Simulation summary

Calculations on Y₆Al₂ON [No. 225] with DFT-r2SCAN yield a reflectance (450 nm) of 60 %, a reflectance (550 nm) of 56 %, a reflectance (633 nm) of 62 % and a reflectance (650 nm) of 61 %. With r2SCAN+rVV10, we obtain for EuAgSb [No. 194] a reflectance (450 nm) of 52 %, a reflectance (550 nm) of 51 %, a reflectance (633 nm) of 45 % and a reflectance (650 nm) of 44 %. Calculations on Mn₂FeAuN [No. 123] with DFT-r2SCAN yield a reflectance (450 nm) of 39 %, a reflectance (550 nm) of 47 %, a reflectance (633 nm) of 48 % and a reflectance (650 nm) of 47 %. With DFT-r2SCAN, we obtain for PdGe₂ [No. 64] a reflectance (450 nm) of 63 %, a reflectance (550 nm) of 60 %, a reflectance (633 nm) of 60 % and a reflectance (650 nm) of 60 %. Calculations on Pd₆ZnBi [No. 123] with DFT-r2SCAN yield a reflectance (450 nm) of 65 %, a reflectance (550 nm) of 66 %, a reflectance (633 nm) of 66 % and a reflectance (650 nm) of 66 %. Calculations on YSnSi [No. 63] with DFT-r2SCAN yield a reflectance (450 nm) of 48 %, a reflectance (550 nm) of 52 %, a reflectance (633 nm) of 52 % and a reflectance (650 nm) of 52 %. Calculations on Sr₂AuSn [No. 123] with DFT-r2SCAN yield a reflectance (450 nm) of 46 %, a reflectance (550 nm) of 52 %, a reflectance (633 nm) of 56 % and a reflectance (650 nm) of 58 %. With DFT-r2SCAN, we obtain for LaRhAsO [No. 129] a reflectance (450 nm) of 34 %, a reflectance (550 nm) of 41 %, a reflectance (633 nm) of 34 % and a reflectance (650 nm) of 32 %. Calculations on La₂Rh₂AuSi₃ [No. 38] with DFT-r2SCAN yield a reflectance (450 nm) of 42 %, a reflectance (550 nm) of 44 %, a reflectance (633 nm) of 47 % and a reflectance (650 nm) of 48 %. Calculations on Y3MgNi8 [R3m] with DFT-r2SCAN yield a reflectance (450 nm) of 52 %, a reflectance (550 nm) of 57 %, a reflectance (633 nm) of 61 % and a reflectance (650 nm) of 61 %. Calculations on CaPd5P [P4/mmm] with DFT-r2SCAN yield a reflectance (450 nm) of 49 %, a reflectance (550 nm) of 58 %, a reflectance (633 nm) of 55 % and a reflectance (650 nm) of 55 %. With DFT-r2SCAN, we obtain for La3Ir3Ga8 [Immm] a reflectance (450 nm) of 49 %, a reflectance (550 nm) of 55 %, a reflectance (633 nm) of 55 % and a reflectance (650 nm) of 55 %. Calculations on ordered BaPd₂In₀.₅Ga₁.₅ [No. 115] with DFT-r2SCAN yield a reflectance (450 nm) of 47 %, a reflectance (550 nm) of 67 %, a reflectance (633 nm) of 68 % and a reflectance (650 nm) of 70 %. With DFT-r2SCAN, we obtain for Sc2Ni9Al [P4/mmm] a reflectance (450 nm) of 57 %, a reflectance (550 nm) of 62 %, a reflectance (633 nm) of 65 % and a reflectance (650 nm) of 64 %. Calculations on Mg3ZrAg4 [P4/mmm] with DFT-r2SCAN yield a reflectance (450 nm) of 62 %, a reflectance (550 nm) of 55 %, a reflectance (633 nm) of 57 % and a reflectance (650 nm) of 59 %. With DFT-r2SCAN, we obtain for AgAu₄Sn [No. 12] a reflectance (450 nm) of 66 %, a reflectance (550 nm) of 76 %, a reflectance (633 nm) of 78 % and a reflectance (650 nm) of 79 %. Calculations on Y₄Ni₂SnGe₄ [No. 12] with DFT-r2SCAN yield a reflectance (450 nm) of 45 %, a reflectance (550 nm) of 51 %, a reflectance (633 nm) of 52 % and a reflectance (650 nm) of 52 %. With DFT-r2SCAN, we obtain for FePt2Cu [R-3m] a reflectance (450 nm) of 57 %, a reflectance (550 nm) of 62 %, a reflectance (633 nm) of 67 % and a reflectance (650 nm) of 68 %. Calculations on HfZrNi [Fddd] with DFT-r2SCAN yield a reflectance (450 nm) of 55 %, a reflectance (550 nm) of 61 %, a reflectance (633 nm) of 62 % and a reflectance (650 nm) of 62 %. Calculations on IrCuZn₃ [No. 12] with DFT-r2SCAN yield a reflectance (450 nm) of 51 %, a reflectance (550 nm) of 56 %, a reflectance (633 nm) of 57 % and a reflectance (650 nm) of 58 %. With DFT-r2SCAN, we obtain for HfNiRu₂B [No. 123] a reflectance (450 nm) of 49 %, a reflectance (550 nm) of 52 %, a reflectance (633 nm) of 49 % and a reflectance (650 nm) of 49 %. Calculations on W₂RhPt₂ [No. 12] with DFT-r2SCAN yield a reflectance (450 nm) of 61 %, a reflectance (550 nm) of 61 %, a reflectance (633 nm) of 62 % and a reflectance (650 nm) of 63 %. With DFT-r2SCAN, we obtain for C16 Zr₂Rh a reflectance (450 nm) of 53 %, a reflectance (550 nm) of 61 %, a reflectance (633 nm) of 57 % and a reflectance (650 nm) of 57 %. Calculations on MnZn₂Al [No. 123] with DFT-r2SCAN yield a reflectance (450 nm) of 50 %, a reflectance (550 nm) of 57 %, a reflectance (633 nm) of 57 % and a reflectance (650 nm) of 58 %. With DFT-r2SCAN, we obtain for LaNb2O6 [C2/m] a reflectance (450 nm) of 9 %, a reflectance (550 nm) of 12 %, a reflectance (633 nm) of 16 % and a reflectance (650 nm) of 16 %. Calculations on Sc₃Pd₂Zn₄ [No. 12] with DFT-r2SCAN yield a reflectance (450 nm) of 48 %, a reflectance (550 nm) of 52 %, a reflectance (633 nm) of 51 % and a reflectance (650 nm) of 52 %. With DFT-r2SCAN, we obtain for SrIr2As2 [I4/mmm] a reflectance (450 nm) of 37 %, a reflectance (550 nm) of 39 %, a reflectance (633 nm) of 45 % and a reflectance (650 nm) of 45 %. With DFT-r2SCAN, we obtain for Nb₄W₃Mo₄ [No. 12] a reflectance (450 nm) of 60 %, a reflectance (550 nm) of 57 %, a reflectance (633 nm) of 60 % and a reflectance (650 nm) of 61 %. Calculations on Ta₂C [No. 62] with DFT-r2SCAN yield a reflectance (450 nm) of 48 %, a reflectance (550 nm) of 51 %, a reflectance (633 nm) of 53 % and a reflectance (650 nm) of 53 %. Calculations on Zr₃Pt₂CuAl₃ [No. 189] with DFT-r2SCAN yield a reflectance (450 nm) of 56 %, a reflectance (550 nm) of 56 %, a reflectance (633 nm) of 60 % and a reflectance (650 nm) of 61 %. Calculations on L21 ScAu₂In with DFT-r2SCAN yield a reflectance (450 nm) of 47 %, a reflectance (550 nm) of 60 %, a reflectance (633 nm) of 65 % and a reflectance (650 nm) of 66 %. With DFT-r2SCAN, we obtain for LaMg₂SnN [No. 123] a reflectance (450 nm) of 44 %, a reflectance (550 nm) of 46 %, a reflectance (633 nm) of 43 % and a reflectance (650 nm) of 43 %.